- tetragonal Sn<sub>3</sub>Ge [P-4m2]: Meep, on r2SCAN wire-grid extinction ratio at 193 nm 7.3 dB, wire-grid transmittance at 193 nm 27 %
- tetragonal Sr<sub>16</sub>Al<sub>8</sub>Ta<sub>3</sub>Nb<sub>5</sub>O<sub>48</sub> [P4/mmm]: Meep, on r2SCAN with the gap of HSE06 wire-grid extinction ratio at 193 nm 43.6 dB
- cubic lanthanum gallium garnet [Ia-3d]: Meep, on r2SCAN with the gap of HSE06 wire-grid extinction ratio at 193 nm 7.7 dB, wire-grid transmittance at 193 nm 60 %
- SrNi2P4 [Fddd], gap: HSE06, wavelength: 193, period: 100, width: 30, height: 300: Meep, on r2SCAN wire-grid extinction ratio at 193 nm 50.0 dB, wire-grid transmittance at 193 nm 10 %
- zircon (ZrSiO<sub>4</sub>): Meep, on r2SCAN with the gap of HSE06 wire-grid extinction ratio at 193 nm 0.5 dB, wire-grid transmittance at 193 nm 95 %